Computed values

With r2SCAN, we obtain for PdRh2MgB [No. 123] a Rh 4d electron count per atom (filled states) of 8.4, a centroid of the occupied Rh 4d PDOS (E_F = 0) of -2.22 eV, a Pd 4d electron count per atom (filled states) of 9.2, a centroid of the occupied Pd 4d PDOS (E_F = 0) of -3.31 eV, a B 2p electron count per atom (filled states) of 2.4 and a centroid of the occupied B 2p PDOS (E_F = 0) of -4.37 eV.